Computed values

According to DFT-r2SCAN, TiAlN₂ in P4/mmm (T = 600 K) has a size of cubic forces relative to harmonic forces in per cent for classical thermal motion of 17, a % of heat-carrying phonon scattering from 4ph processes of 12 and a Wigner coherence term as a percentage of total κ_L of 4.
According to r2SCAN+U, Na4NiTeO6 in P-1 (at 300 K) has a size of cubic forces relative to harmonic forces in per cent for classical thermal motion of 16, a % of heat-carrying phonon scattering from 4ph processes of 9 and a Wigner coherence term as a percentage of total κ_L of 15.